DFT results

Task: estimate the r²SCAN, harmonic, at constant volume result for Lu₂InSi₂ [P4/mbm, tetragonal].
Answer: harmonic heat capacity CV at 298 K (r2SCAN) 116.0 J/(mol K)

Task: estimate the r²SCAN, harmonic, at constant volume result for monoclinic perovskite bismuth scandate (BiScO3).
Answer: harmonic heat capacity CV at 298 K (r2SCAN) 101.0 J/(mol K)